Ga4B2As3Sb3 (space group #156), (0001)-plane biaxial strain: +1.5%, cell clamped out of plane by N12 -> lowest optical phonon frequency at Γ (imaginary shown as negative) 36.59 cm⁻¹
ZrTa3Al2C2 (space group #156), neutral Al self-interstitial, 32-atom simulation cell by HSE06 hybrid DFT -> N(E) within ~0.4 eV of E_F 0.245 states/eV per atom
Tl6TeS2 (space group #157) by r2SCAN+rVV10 -> E above hull 7 meV per atom, cohesive energy (E_coh) 2.92 eV atom⁻¹, density 8.52 g/cm³, formation energy with SOC -0.319 eV atom⁻¹
CuAu-I ordered InGaAs2 (space group #115), C–Be complex (C(As)–Be(Ga)), chemically ordered alloy by r2SCAN meta-GGA -> energy of the lowest-lying structure found with net charge -2 and pair distance 4.84 Å, referenced to the closest pair -0.21 eV, energy of the lowest-lying structure found with net charge -2 and pair distance 5.01 Å, referenced to the closest pair -0.20 eV
Sc4SbN3 (space group #194) by r2SCAN meta-GGA -> r.m.s. amplitude of thermal vibration of Sc along the c-axis at T = 298 K 0.060 Å, √⟨u_⊥c²⟩ of Sc at 298 K 0.060 Å, r.m.s. amplitude of thermal vibration of Sb along the c-axis at T = 298 K 0.061 Å, √⟨u_⊥c²⟩ of Sb at 298 K 0.078 Å, r.m.s. amplitude of thermal vibration of N along the c-axis at T = 298 K 0.067 Å, √⟨u_⊥c²⟩ of N at 298 K 0.064 Å
platinum digermanide (space group #58) by isotropic Eliashberg theory in PBEsol -> isotropic Eliashberg T_c 0.3 K
K2MnV2O7 (space group #113) by r2SCAN+U -> first-neighbor distance r(V–O) 1.65 Å, first-neighbor distance r(Mn–O) 2.02 Å, first-neighbor distance r(K–O) 2.75 Å
Sr2CaP2 (space group #36) by r2SCAN+rVV10 and r2SCAN (remark: signs depend on the cell's orientation) -> piezoelectric tensor component e15 0.26 C/m², piezoelectric tensor component e24 -0.07 C/m², piezoelectric tensor component e31 0.23 C/m², piezoelectric tensor component e32 -0.13 C/m², piezoelectric tensor component e33 0.10 C/m²
lithium hexathiohypodiphosphate (space group #164), absolute temperature 300 K by r2SCAN meta-GGA -> cubic force at classical thermal amplitudes (% of harmonic) 18, Γ_4ph as a percentage of Γ_total for heat-carrying phonons 11, coherences' conductivity κ_C as a percentage of total lattice thermal conductivity 29
Y6Au2Zn (space group #71) by r2SCAN meta-GGA -> interband ε_2 at 0.5 eV 67, interband ε_2 at 0.75 eV 51, interband ε_2 at 1 eV 38, interband ε_2 at 1.25 eV 29, interband ε_2 at 1.5 eV 24, interband ε_2 at 2 eV 16
LiCrW2O8 (space group #15) by r2SCAN+U -> chromium 3d occupation number per atom 4.0, barycentre of the filled part of the Cr 3d band referenced to the valence band edge E_v -2.15 eV, tungsten 5d occupation number per atom 3.0, barycentre of the filled part of the W 5d band referenced to the valence band edge E_v -4.82 eV, oxygen 2p occupation number per atom 4.9, barycentre of the filled part of the O 2p band referenced to the valence band edge E_v -3.23 eV
KBa3NbO6 (space group #167), absolute temperature 300 K by r2SCAN meta-GGA -> frequency ω at which the normalized cumulative κ_L of 100 nm grains reaches 50% 55 cm⁻¹, frequency ω at which the normalized cumulative κ_L of 100 nm grains reaches 90% 229 cm⁻¹
Sm0.9Ti0.1O1.33N0.15/4H-SiC stack by r2SCAN with hybrid band edges (remark: a learned potential made the glass; this method failed a lab check: barrier for electrons; 4f levels left out) -> conduction band discontinuity (Sm0.9Ti0.1O1.33N0.15 relative to 4H-SiC) -0.30 eV
Ag2ZnSiTe4 (space group #82), temperature: 300, bands: hse06, carriers: electrons, doping: 19 by perturbation theory (r2SCAN) -> electronic dielectric constant supplied to AMSET 9.2
Y5TeS4 (space group #12) by r2SCAN meta-GGA -> lightness in the CIE L*a*b* color space 79, CIELAB a* 1, CIELAB yellow-blue coordinate b* 36, CIELAB chroma C* 36
KNbS2 (space group P63/mmc), N on S's site, in the growth that favours it most by r2SCAN with HSE06 band edges -> defect formation energy at the valence band maximum (q = 0) 2.68 eV, defect formation energy at the valence band maximum (q = -1) 2.77 eV